Q: What does DFT-PBEsol give for GeO2 (germanium dioxide) (Ama2, no. 40) (remark: doubtful: two programs disagree under PBEsol)?
A: The mean linear thermal expansion coefficient at 300 K is 4.191 10⁻⁶/K.
In experiments on GeO2 (amorphous), the linear thermal expansion coefficient is 6 10⁻⁶/K (glass).